First-principles data

Calculations on Ba$_{2}$HgPSb (space group #11) with DFT (PBEsol) yield a unit cell volume of 343.0 Å³, a number of formula units Z of 2 and a volume per atom of 34.30 Å³. With MACE-MPA-0 (machine-learned potential), we obtain for Hf$_{4}$Sn$_{2}$SiGeO$_{16}$ (space group #115) a unit cell volume of 299.5 Å³, a number of atoms in the cell of 24 and a volume per atom of 12.48 Å³. With PET-OMAD-S (machine-learned potential), we obtain for L12 TiZn$_{3}$ (space group #221) a unit cell volume of 57.24 Å³ and a number of atoms in the cell of 4. With DFT (PBEsol), we obtain for Mg2CeLa (space group Fm-3m) a unit cell volume of 456.1 Å³ and a number of atoms in the cell of 16. With r2SCAN meta-GGA, we obtain for HfRhPdAu (space group #47) a unit cell volume of 64.32 Å³, a number of formula units Z of 1 and a volume per atom of 16.08 Å³. With r2SCAN meta-GGA, we obtain for In$_{3}$Se$_{2}$S$_{2}$ (space group #12) a unit cell volume (Z = 2) of 336.0 Å³. Calculations on Ti$_{2}$PtS$_{4}$Se$_{2}$ (space group #12) with HSE06+D3(BJ) yield a unit cell volume of 339.4 Å³ and a number of atoms in the cell of 18. Calculations on A15 Nb$_{3}$In with MS2 yield a unit cell volume of 147.4 Å³ and a number of atoms in the cell of 8.